First-principles data

SrPTe$_3$ (P2$_1$/c, #14)
functional: r²SCAN+rVV10 shifted to the HSE06 gap
theoretical blueshift of the absorption onset from the bandgap: 0.14 eV
direct absorption onset at α = 10 μm⁻¹: 2.21 eV
direct absorption coefficient at 589 nm: 6.7 per μm
ideal solar cell efficiency for a 0.5 μm thick absorber with direct absorption only: 21.3 %